DFT results

We ran MACE-MPA-0 (machine-learned potential) on Ag₄Ni intermetallic in Fmmm and found that its cell volume V is 331.6 Å³ and its number of formula units Z is 4.

When La₂Ni₁₂Cu₅ intermetallic in R3̄m is calculated with r²SCAN, the unit cell volume (hexagonal axes) is 740.4 Å³ and the number of atoms in the cell is 57.

We ran r²SCAN-L on PtIrCu₂Al₂ intermetallic in Fmm2 and found that its conventional cell volume is 354.3 Å³ and its number of atoms in the cell is 24.

When Ge2As2Te5 in P-3m1 is calculated with rev-vdW-DF2, the volume of the unit cell (Z = 1) is 248.5 Å³.